{"formula": "tetragonal ordered Sn₀.₀₆₂₅Ge₀.₀₆₂₅Si₀.₈₇₅", "sg": "P4̄2m", "case": "neutral native Ge interstitial, 32-atom cell", "xc": "PBEsol", "maximum host-atom displacement [Å]": 0.175}